First-principles data

| Compound | Space group | System | Functional | Remark | Total magnetic moment per atom [μB/atom] |
|---|---|---|---|---|---|
| Na₄Sc₃US₈ | #166 | - | r2SCAN | - | 0.19 |
| LiNiVO<sub>4</sub> (lithium nickel vanadate) | P4<sub>3</sub>22, No. 95 | - | r2SCAN+U | the magnetic order is undecided | 0.29 |
| Ba<sub>5</sub>In<sub>3</sub> intermetallic | P4/ncc, No. 130 | - | r2SCAN | - | 0.09 |
| FeSb<sub>2</sub>F<sub>8</sub> | P-1, No. 2 | - | r2SCAN+U+rVV10 | - | 0.00 |
| NbCo<sub>6</sub>Al<sub>5</sub> intermetallic | Cmmm, No. 65 | - | r2SCAN | - | 0.00 |
| K<sub>2</sub>BaGaTaN<sub>4</sub> | Pnna, No. 52 | - | PBEsol | - | 0.00 |
| Fe<sub>3</sub>PdAs<sub>8</sub> (iron palladium arsenide) | P2/m, No. 10 | - | r2SCAN | - | 0.01 |
| Y3FeZn2 | P4/mmm | - | PBEsol | - | 0.19 |
| Sn<sub>2</sub>OS<sub>3</sub> | P-1, No. 2 | - | r2SCAN+rVV10 | - | 0.00 |
| GeCOF<sub>6</sub> | P1, No. 1 | - | rev-vdW-DF2 | - | 0.00 |
| BaBiNpO<sub>2</sub> (barium bismuth neptunium oxide) | P1, No. 1 | - | r2SCAN+rVV10 | - | 0.65 |
| UFeS3 | Cmcm | +2.4% uniaxial strain along [001] | WC | - | 0.40 |
| AgMgCo<sub>2</sub>F<sub>8</sub> (silver magnesium cobalt fluoride) | Amm2, No. 38 | - | r2SCAN+U | - | 0.00 |
| ZnRhF<sub>6</sub> (zinc rhodium fluoride) | R-3, No. 148 | +2.4% biaxial strain in the (0001) plane | r2SCAN | - | 0.12 |
| Fe2Pd3Zn | P4/mmm | - | HSEsol | - | 1.23 |
| La<sub>4</sub>Ti<sub>9</sub>Si<sub>4</sub>O<sub>30</sub> | C2/m, No. 12 | - | r2SCAN+U | - | 0.09 |
| Co<sub>5</sub>Pd intermetallic | P-3m1, No. 164 | on the lattice of Ir5Pd | PBEsol | - | 1.55 |
| CoPd<sub>4</sub>Ni<sub>2</sub>Au intermetallic | P4mm, No. 99 | - | PBEsol | - | 0.59 |
| MoVSeTe<sub>3</sub> | C2/m, No. 12 | two-dimensional structure, 1 layer | rVV10 | - | 0.15 |
| TbNi₂In | #51 | - | r2SCAN | 4f moments left out | 0.00 |
| T2-MgAl<sub>2</sub>C<sub>2</sub> | - | - | r2SCAN+rVV10 | - | 0.00 |
| InP<sub>3</sub>O<sub>9</sub> (indium metaphosphate) | Cc, No. 9 | - | r2SCAN+rVV10 | - | 0.00 |
| FeCo<sub>2</sub>Ni intermetallic | I4/mmm, No. 139 | on the lattice of FePt2Ni | r2SCAN | - | 1.91 |
| BeAlBS<sub>4</sub> | I-4, No. 82 | - | r2SCAN | - | 0.00 |